According to DFT (r2SCAN), the (001) face of CeNi4Si (Cmmm) (outermost layer Ni2Si, subsurface CeNi2) has a WF of 4.93 eV.
At the rVV10 level, an atomically thin sheet of VOBr2 (vanadium oxydibromide) (Immm) (thickness of 3 layers) shows a cleaving energy of 0.34 J m⁻².
At the DFT (r2SCAN) level, RhPdPtCu (P4mm) shows a magnetic moment at the Rh site of 1.16 μB, a magnetic moment at the Pd site of 0.36 μB, a magnetic moment at the Pt site of 0.35 μB and a magnetic moment at the Cu site of 0.07 μB.
At the r2SCAN+rVV10 level, the (11-20) face of Ga2HfS4 (P3m1) shows a surface energy per unit area of 1.01 J m⁻².
At the r2SCAN+rVV10 level, Ac3AgSiSe7 (P6_3) shows a density of 6.85 g/cm³, a decomposition energy (negative if stable) of -52 meV per atom and a cohesive energy of the solid of 4.92 eV/atom.
According to r2SCAN+rVV10, NpHfSe4 (Imma) has an energy above the convex hull of 73 meV per atom, a cohesive energy of the solid of 5.26 eV/atom, a density of 7.00 g/cm³ and a ΔE_f with SOC of -1.516 eV/atom.
At the hybrid DFT (HSE06) level, the (100) face of SrAg2SiSe2S2 (C2) (outermost layer Ag, subsurface SeS, from the bulk band edges) shows an E_vac − E_CBM of 3.56 eV.
According to r2SCAN+rVV10 shifted to the HSE06 gap, Ba6Zn6ZrS14 (I4/mcm) has an ordinary index n_o at 589 nm (E ⊥ c) of 2.44 and a refractive index along the c axis at 589 nm of 2.52.
At the r2SCAN+rVV10 level, C11H12F6 (P-1) shows an electron effective mass in a direction tilted 2 degrees from the a axis of 6.8 m0.
According to phonons alone in PBEsol, at 300 K, Zr5TaC6 (C2/m) has an electron mean free path at room temperature of 11.1 nm.
According to DFT (r2SCAN), Ti5Si3 (pentatitanium trisilicide) (P6_3/mcm) has a ρλ along the worst axis of 26.7 ×10⁻¹⁶ Ω m².
At the DFT (r2SCAN) level, Na7H5O (Cmcm) shows a minimum sodium–oxygen bond distance d_min of 2.25 angstrom and a minimum sodium–hydrogen bond distance d_min of 2.28 angstrom.
According to DFT (PBEsol), InWN2 (P-6m2) has an atomic volume of 12.8 A^3/atom.
According to DFT (r2SCAN), Ba3CrN4 (Pbca) has a mean atoms-in-molecules (AIM) basin volume for Ba of 26.1 Å3, a mean atoms-in-molecules (AIM) basin volume for Cr of 7.7 Å3 and a mean atoms-in-molecules (AIM) basin volume for N of 18.2 Å3.
At the DFT (r2SCAN) level, Ga2Al4O9 (P-3c1) (at 600 K) shows an intragrain lattice thermal conductivity along a for a grain size of 100 nm of 5.3 W/m·K, a b-axis lattice thermal conductivity of a single 100 nm grain of 5.3 W/m·K and a lattice contribution to the thermal conductivity along c within one grain of size 100 nm of 5.6 W/m·K.
At the DFT (r2SCAN) level, Ta2NiSi (Amm2) shows a V_zz(Ni) of 1.48 ×10²¹ V/m², an asymmetry parameter η of the Ni EFG tensor of 0.05, a Ni quadrupolar coupling constant C_Q (absolute value) of 5.79 MHz, a highest Ni NQR frequency of 2.90 MHz, a V_zz(Si) of 1.19 ×10²¹ V/m² and an asymmetry parameter η of the Si EFG tensor of 0.57.